Calculated properties

Q: What does r2SCAN with HSE06 band edges give for substitutional Al on the Ge site in Sr3Ge2B6O16 (P-1) (remark: further charges may be stable)?
A: The number of singly occupied orbitals in the 0 charge state is 1 and the number of singly occupied orbitals in the -1 charge state is 0.00.

Q: What does r2SCAN with HSE06 band edges give for Al on Ti's site in Hf3TiO8 (P-1)?
A: The number of singly occupied orbitals in the +1 charge state is 0.00, the number of singly occupied orbitals in the 0 charge state is 1 and the number of singly occupied orbitals in the -1 charge state is 0.00.

Q: What does r2SCAN with HSE06 band edges give for a vacancy on the Br sublattice in MoNdO4Br (P-1) (site 2i at 0.24 0.03 0.48) (remark: further charges may be stable)?
A: The number of singly occupied orbitals in the +1 charge state is 0.00 and the number of singly occupied orbitals in the 0 charge state is 1.

Task: estimate the r2SCAN with HSE06 band edges result for Se vacancy in Al4C2SeS (I-4) (remark: further charges may be stable).
Answer: number of singly occupied orbitals in the +2 charge state 0.00, number of singly occupied orbitals in the +1 charge state 1 and number of singly occupied orbitals in the 0 charge state 0.00

Task: estimate the r2SCAN with HSE06 band edges result for substitutional B on the O site in bixbyite yttria (remark: further charges may be stable).
Answer: number of singly occupied orbitals in the +3 charge state 0.00, number of singly occupied orbitals in the +2 charge state 1, number of singly occupied orbitals in the 0 charge state 1, number of singly occupied orbitals in the -1 charge state 0.00, number of singly occupied orbitals in the -2 charge state 1 and number of singly occupied orbitals in the -3 charge state 0.00

Q: What does r2SCAN with HSE06 band edges give for substitutional Fe on the Mg site in magnesium selenite (Pnma)?
A: The number of singly occupied orbitals in the +1 charge state is 5, the number of singly occupied orbitals in the 0 charge state is 4 and the number of singly occupied orbitals in the -4 charge state is 4.

Task: estimate the r2SCAN+rVV10 with HSE06 band edges result for an As antisite on the Se site in AlCdAsSe (R3m) (remark: further charges may be stable).
Answer: number of singly occupied orbitals in the 0 charge state 1 and number of singly occupied orbitals in the -1 charge state 0.00

Task: estimate the r2SCAN+rVV10 with HSE06 band edges result for substitutional N on the Te site in LiRb5O2Te (P4/mmm) (remark: further charges may be stable).
Answer: number of singly occupied orbitals in the +1 charge state 2 and number of singly occupied orbitals in the 0 charge state 1

Q: What does r2SCAN with HSE06 band edges give for a Te antisite on the F site in Sr2TeF2 (I4/mmm)?
A: The number of singly occupied orbitals in the +1 charge state is 0.00, the number of singly occupied orbitals in the 0 charge state is 1 and the number of singly occupied orbitals in the -1 charge state is 0.00.

Task: estimate the r2SCAN+rVV10 with HSE06 band edges result for substitutional Br on the S site in barium hexathiohypodiphosphate (P2_1/c) (site 4e at 0.31 0.53 0.25).
Answer: number of singly occupied orbitals in the +1 charge state 0.00, number of singly occupied orbitals in the 0 charge state 1 and number of singly occupied orbitals in the -1 charge state 0.00

Q: What does r2SCAN+rVV10 with HSE06 band edges give for substitutional F on the Se site in In2BaSe4 (Fddd) (site 32h at 0.0 0.09 0.25)?
A: The number of singly occupied orbitals in the +1 charge state is 0.00, the number of singly occupied orbitals in the 0 charge state is 1 and the number of singly occupied orbitals in the -1 charge state is 0.00.

Task: estimate the r2SCAN+rVV10 with HSE06 band edges result for substitutional S on the Cl site in rubidium hexachloroplatinate(IV) (Fm-3m).
Answer: number of singly occupied orbitals in the +1 charge state 2, number of singly occupied orbitals in the 0 charge state 1 and number of singly occupied orbitals in the -1 charge state 0.00

Q: What does r2SCAN with HSE06 band edges give for Al on Si's site in GeSi2O6 (C2/c) (remark: further charges may be stable)?
A: The number of singly occupied orbitals in the 0 charge state is 1 and the number of singly occupied orbitals in the -1 charge state is 0.00.